NbGaSi (Fdd2); HSE06; magnetic moment 0.00 μB per formula unit
NaLuO2 (R-3m); r2SCAN+rVV10; magnetic moment 0.00 μB per formula unit
Y3Te2S2 (C2/m); r2SCAN+rVV10; magnetic moment 0.00 μB per formula unit
Mg10MnBi6Te2 (Pm); r2SCAN+rVV10; magnetic moment 0.00 μB per formula unit